Computed values

* Sr8Ge3N4 in Cc: r2SCAN+rVV10 formation energy relative to the convex hull 0.0 meV per atom, crystal binding energy relative to isolated atoms 3.93 eV atom⁻¹, D_calc 4.28 g/cm³
* Mg2PaTe6Tl3 in C2/m: r2SCAN+rVV10 formation energy relative to the convex hull 0.0 meV per atom, crystal binding energy relative to isolated atoms 3.49 eV atom⁻¹, D_calc 7.09 g/cm³, formation energy E_f calculated with spin–orbit coupling (SOC) -0.746 eV atom⁻¹
* Ag2F8NiTl in P2/m: r2SCAN+U formation energy relative to the convex hull 43 meV per atom, D_calc 5.91 g/cm³, formation energy E_f calculated with spin–orbit coupling (SOC) -1.740 eV atom⁻¹
* CaNi2O14P4 in P1: r2SCAN+U formation energy relative to the convex hull 109 meV per atom, D_calc 3.38 g/cm³
* C15H6CuN7S in Pmn21: r2SCAN+rVV10 formation energy relative to the convex hull 350 meV per atom, crystal binding energy relative to isolated atoms 5.47 eV atom⁻¹, D_calc 1.74 g/cm³
* Cl8CsGa2In in P-3: r2SCAN+rVV10 formation energy relative to the convex hull 21 meV per atom, crystal binding energy relative to isolated atoms 3.22 eV atom⁻¹, D_calc 2.99 g/cm³
* Ba2Co3F10 in C2/m: r2SCAN+U formation energy relative to the convex hull 0.0 meV per atom, D_calc 5.17 g/cm³
* PbPmInBr6 in P-31c: r2SCAN+rVV10 (remark: 4f levels left out) formation energy relative to the convex hull 59 meV per atom, D_calc 4.67 g/cm³, formation energy E_f calculated with spin–orbit coupling (SOC) -1.396 eV atom⁻¹
* lanthanum oxyhydride (LaHO) in P4/nmm: r2SCAN formation energy relative to the convex hull 0.0 meV per atom, crystal binding energy relative to isolated atoms 5.44 eV atom⁻¹, D_calc 5.56 g/cm³
* AgBr6Co2 in C2/c: r2SCAN+U+rVV10 formation energy relative to the convex hull 65 meV per atom, D_calc 4.70 g/cm³
* CsI8K3Rb4 in R-3m: r2SCAN+rVV10 formation energy relative to the convex hull 13 meV per atom, crystal binding energy relative to isolated atoms 2.86 eV atom⁻¹, D_calc 3.50 g/cm³, formation energy E_f calculated with spin–orbit coupling (SOC) -1.688 eV atom⁻¹
* HoPS2Se2 in P-1: r2SCAN+rVV10 (remark: 4f levels left out) formation energy relative to the convex hull 0.0 meV per atom, D_calc 4.70 g/cm³